Computed values

Task: estimate the PBE result for HfZr$_{2}$TiSi$_{3}$Ge (Pm, no. 6).
Answer: cell volume V 138.1 Å³ and number of formula units Z 1

Task: estimate the r2SCAN result for TaGa3 (Imm2).
Answer: unit cell volume (8 atoms) 129.7 Å³ and volume per atom 16.21 Å³

Task: estimate the r2SCAN result for MgHfNiPt (F$\bar{4}$3m, no. 216).
Answer: cell volume V (Z = 4) 254.6 Å³

Q: What does PET-OMat-S (machine-learned potential) give for NbW$_{3}$C$_{4}$ (Fmm2, no. 42)?
A: The conventional cell volume (Z = 4) is 346.7 Å³.